orthorhombic BaCuSb$_2$Te$_4$ (Cmcm, no. 63) | r²SCAN+rVV10 | plasma frequency: 2.81 eV | v$_F$,rms: 7.19 ×10⁵ m/s | resistivity–mean free path product (ρλ): 49.0 ×10⁻¹⁶ Ω m² | smallest principal plasma frequency: 0.69 eV | largest principal plasma frequency: 4.33 eV | resistivity–mean free path product along the best axis: 22.0 ×10⁻¹⁶ Ω m²
tetragonal Ca$_2$Ir$_3$CuSn$_4$ (P$\bar{4}$m2, no. 115) | r²SCAN | plasma frequency: 3.98 eV | v$_F$,rms: 4.81 ×10⁵ m/s | resistivity–mean free path product (ρλ): 15.8 ×10⁻¹⁶ Ω m² | smallest principal plasma frequency: 2.80 eV | largest principal plasma frequency: 4.46 eV | resistivity–mean free path product along the best axis: 13.0 ×10⁻¹⁶ Ω m²
Fe6B2P (Immm) | r²SCAN | plasma frequency: 3.40 eV | v$_F$,rms: 2.84 ×10⁵ m/s | resistivity–mean free path product (ρλ): 15.6 ×10⁻¹⁶ Ω m² | smallest principal plasma frequency: 3.13 eV | largest principal plasma frequency: 3.67 eV | resistivity–mean free path product along the best axis: 14.8 ×10⁻¹⁶ Ω m²
RbCd(SO4)2 (P-3) | r²SCAN | plasma frequency: 0.82 eV | v$_F$,rms: 0.73 ×10⁵ m/s | resistivity–mean free path product (ρλ): 57.4 ×10⁻¹⁶ Ω m² | smallest principal plasma frequency: 0.65 eV | largest principal plasma frequency: 0.89 eV | resistivity–mean free path product along the best axis: 49.6 ×10⁻¹⁶ Ω m²